Task: estimate the DFT-PBE result for Cu3TaSe4 (copper tantalum selenide) (P-43m).
Answer: unit cell volume 189.3 Å³ and number of atoms in the cell 8

Q: What does DFT-r2SCAN give for La4Ni3Ag intermetallic (Pmm2)?
A: The unit cell volume is 193.8 Å³ and the number of formula units Z is 1.

Task: estimate the DFT-PBEsol result for Na3Ag2AuF6 (sodium silver gold fluoride) (C2/m).
Answer: unit cell volume 359.3 Å³ and number of atoms in the cell 24

Q: What does DFT-PBEsol give for α-quartz GeO2 (P3121)?
A: The unit cell volume is 122.6 Å³ and the number of formula units Z is 3.

Task: estimate the DFT (LDA) result for Cu2PdCo4Pt intermetallic (P4/mmm).
Answer: unit cell volume (8 atoms) 92.16 Å³

Q: What does DFT-r2SCAN give for Ag2BeSnSe4 (silver beryllium tin selenide) (I-4)?
A: The unit cell volume is 392.0 Å³, the number of formula units Z is 2 and the volume per atom is 24.50 Å³.

Q: What does DFT (LDA) give for SrRu2As2 (strontium ruthenium arsenide) (I4/mmm)?
A: The unit cell volume is 184.6 Å³, the number of formula units Z is 2 and the volume per atom is 18.46 Å³.

Task: estimate the DFT-r2SCAN result for SrIn2Ge2O8 (P-3).
Answer: unit cell volume 220.2 Å³ and number of atoms in the cell 13

Q: What does DFT-PBEsol give for WCo4Al intermetallic (P-3m1)?
A: The unit cell volume is 138.0 Å³ and the number of formula units Z is 2.

Task: estimate the DFT-r2SCAN result for CoNiGe (cobalt nickel germanide) (P63/mmc).
Answer: unit cell volume 69.06 Å³ and number of formula units Z 2

Q: What does DFT-PBEsol give for Ti4FeCo3 intermetallic (Im-3m)?
A: The unit cell volume is 201.3 Å³ and the number of atoms in the cell is 16.

Task: estimate the DFT-r2SCAN result for CuAlSTe (Ama2).
Answer: unit cell volume (32 atoms) 724.6 Å³

Task: estimate the r2SCAN+rVV10 result for FeCuAsI (R-3m).
Answer: unit cell volume (hexagonal axes, 24 atoms) 545.5 Å³

Task: estimate the DFT-PBEsol result for Zn5HgS6 (P1).
Answer: unit cell volume (12 atoms) 218.1 Å³

Task: estimate the r2SCAN+rVV10 result for Ti2WO7 (Cmmm).
Answer: unit cell volume 262.6 Å³ and number of formula units Z 2

Task: estimate the DFT-PBEsol result for CsHfCl3 (cesium hafnium chloride) (P63/mmc).
Answer: unit cell volume (Z = 2) 273.1 Å³